Simulation summary

Q: What does r²SCAN give for doubly substituted AgIn (Ag → Au at 2 of 10 Ag sites, In → Zn at 2 of 10 In sites) (remark: it fails the test of stability)?
A: The volumetric change from elements to compound is -0.555 %, the enthalpy of formation is -0.0530 eV/atom and the energy above the convex hull of competing phases is 0.076 eV/atom.

Q: What does r²SCAN+rVV10 give for monoclinic Sr2GeTe2S2 (space group P21/m)?
A: The S_vib at 50 K is 49.7 J/(mol K), the S_vib at 100 K is 118.3 J/(mol K), the S_vib at 200 K is 215.6 J/(mol K), the S_vib at 298 K is 280.0 J/(mol K), the S_vib at 600 K is 398.3 J/(mol K) and the S_vib at 1000 K is 486.5 J/(mol K).

Task: estimate the r²SCAN result for tetragonal GaPt9Ti2 (space group P4/mmm).
Answer: energy above the hull (EAH) 0.0 meV/atom, cohesive energy (E_coh) 6.08 eV per atom, DOS at EF 0.36 per eV per atom, band-structure Sommerfeld coefficient γ_band 10.2 mJ/(mol K²), ρ 17.7 g/cm3 and formation energy with SOC -0.774 eV per atom

Q: What does r²SCAN+rVV10 give for orthorhombic BiSc2Te (space group Pbcm)?
A: The energy above the hull (EAH) is 0.0 meV/atom, the cohesive energy (E_coh) is 4.50 eV per atom, the DOS at EF is 0.49 per eV per atom, the band-structure Sommerfeld coefficient γ_band is 4.64 mJ/(mol K²), the ρ is 6.71 g/cm3 and the formation energy with SOC is -1.112 eV per atom.

Q: What does PBEsol+DMFT give for trigonal MoNb2S2Se4 (space group P3m1)?
A: The linear specific heat coefficient γ is 15.858 mJ/(mol K²).

Q: What does r²SCAN give for tetragonal Zn2AuTa (space group P4mm)?
A: The energy above the hull (EAH) is 86 meV/atom, the cohesive energy (E_coh) is 3.69 eV per atom, the DOS at EF is 0.27 per eV per atom, the band-structure Sommerfeld coefficient γ_band is 2.56 mJ/(mol K²), the ρ is 13.54 g/cm3 and the formation energy with SOC is -0.115 eV per atom.

Q: What does PBEsol+DMFT give for tetragonal NiCoFeMn (space group I-4m2) (at 12 gigapascals)?
A: The linear specific heat coefficient γ is 51.28 mJ/(mol K²).

Task: estimate the r²SCAN+rVV10 result for orthorhombic AgTeS2 (space group Pmn21).
Answer: energy above the hull (EAH) 54 meV/atom, cohesive energy (E_coh) 2.97 eV per atom, DOS at EF 0.17 per eV per atom, band-structure Sommerfeld coefficient γ_band 1.64 mJ/(mol K²), ρ 5.19 g/cm3 and formation energy with SOC -0.010 eV per atom

Task: estimate the r²SCAN result for Sc2Co3Ga (space group P63/mmc).
Answer: energy above the hull (EAH) 0.0 meV/atom, cohesive energy (E_coh) 4.59 eV per atom, DOS at EF 0.66 per eV per atom, band-structure Sommerfeld coefficient γ_band 9.30 mJ/(mol K²) and ρ 6.41 g/cm3

Q: What does r²SCAN give for rhombohedral Ga3RuMg2 (space group R-3m)?
A: The energy above the hull (EAH) is 14 meV/atom, the cohesive energy (E_coh) is 3.36 eV per atom, the DOS at EF is 0.36 per eV per atom, the band-structure Sommerfeld coefficient γ_band is 5.04 mJ/(mol K²) and the ρ is 6.06 g/cm3.

Q: What does r²SCAN+rVV10 give for MnGa2Te3S (space group P1)?
A: The S_vib at 50 K is 44.8 J/(mol K), the S_vib at 100 K is 109.2 J/(mol K), the S_vib at 200 K is 205.8 J/(mol K), the S_vib at 298 K is 270.2 J/(mol K), the S_vib at 600 K is 388.5 J/(mol K) and the S_vib at 1000 K is 476.7 J/(mol K).

Task: estimate the r²SCAN result for Sc5PtIn4 (space group P4/mmm).
Answer: energy above the hull (EAH) 35 meV/atom, cohesive energy (E_coh) 4.24 eV per atom, DOS at EF 0.59 per eV per atom, band-structure Sommerfeld coefficient γ_band 13.8 mJ/(mol K²), ρ 6.79 g/cm3 and formation energy with SOC -0.695 eV per atom

Task: estimate the r²SCAN result for orthorhombic SnCu2Zr2 (space group Cmmm).
Answer: energy above the hull (EAH) 65 meV/atom, cohesive energy (E_coh) 4.84 eV per atom, DOS at EF 0.74 per eV per atom, band-structure Sommerfeld coefficient γ_band 8.70 mJ/(mol K²), ρ 7.92 g/cm3 and formation energy with SOC -0.354 eV per atom

Q: What does r²SCAN give for doubly substituted AgZn (Ag → Pd at 3 of 10 Ag sites, Zn → In at 4 of 10 Zn sites)?
A: The volumetric change from elements to compound is -6.24 %, the enthalpy of formation is -0.1852 eV/atom and the energy above the convex hull of competing phases is 0.0400 eV/atom.

Q: What does r²SCAN give for orthorhombic Pd2CaGe (space group Pnma)?
A: The energy above the hull (EAH) is 0.0 meV/atom, the cohesive energy (E_coh) is 4.33 eV per atom, the DOS at EF is 0.37 per eV per atom, the band-structure Sommerfeld coefficient γ_band is 3.44 mJ/(mol K²) and the ρ is 7.33 g/cm3.

Task: estimate the PBEsol+DMFT result for Ti4AuAl3 (space group P4/mmm).
Answer: linear specific heat coefficient γ 24.592 mJ/(mol K²)

Q: What does r²SCAN, harmonic, at constant volume give for TiNi4H (space group Cmmm)?
A: The constant-volume heat capacity at 298 K (r2SCAN, harmonic approximation) is 124.2 J/(mol K).

Q: What does PBEsol+DMFT give for monoclinic VCsS2 (space group C2/c)?
A: The linear specific heat coefficient γ is 49.56 mJ/(mol K²).

Q: What does PBEsol+DMFT give for tetragonal RuTi2Ge2 (space group P4/mbm)?
A: The linear specific heat coefficient γ is 6.435 mJ/(mol K²).

Task: estimate the r²SCAN result for tetragonal AgZrSc4 (space group P4/mmm).
Answer: energy above the hull (EAH) 59 meV/atom, cohesive energy (E_coh) 4.15 eV per atom, DOS at EF 0.91 per eV per atom, band-structure Sommerfeld coefficient γ_band 12.90 mJ/(mol K²) and ρ 4.56 g/cm3

Task: estimate the PBEsol+DMFT result for orthorhombic Co2Ge (space group Pnma).
Answer: linear specific heat coefficient γ 18.702 mJ/(mol K²)

Task: estimate the r²SCAN+rVV10 result for monoclinic SnHgAg2TeSe3 (space group Cm).
Answer: energy above the hull (EAH) 33 meV/atom, cohesive energy (E_coh) 2.87 eV per atom, DOS at EF 0.005 per eV per atom, band-structure Sommerfeld coefficient γ_band 0.096 mJ/(mol K²), ρ 6.47 g/cm3 and formation energy with SOC -0.227 eV per atom

Q: What does r²SCAN+rVV10 give for tetragonal BeMgTe2 (space group I-42d)?
A: The S_vib at 50 K is 18.8 J/(mol K), the S_vib at 100 K is 48.4 J/(mol K), the S_vib at 200 K is 94.8 J/(mol K), the S_vib at 298 K is 128.8 J/(mol K), the S_vib at 600 K is 194.0 J/(mol K) and the S_vib at 1000 K is 244.0 J/(mol K).

Q: What does r²SCAN give for tetragonal NbP (space group I41md)?
A: The CV at 50 K is 4.0 J/(mol K), the CV at 100 K is 18.0 J/(mol K), the CV at 200 K is 36.2 J/(mol K), the CV at 298 K is 42.8 J/(mol K), the CV at 600 K is 48.0 J/(mol K) and the CV at 1000 K is 49.2 J/(mol K).